Simulation summary

HSE06 run on C [Fd-3m], Ge_C–B_C pair finished: pair binding energy for E_F at the VBM (positive if bound) = 1.16 eV, pair binding energy for E_F at midgap (positive if bound) = -0.92 eV, pair binding energy for E_F at the CBM (positive if bound) = -0.92 eV, pair binding energy for neutral pair from neutral constituents (positive if bound) = 0.66 eV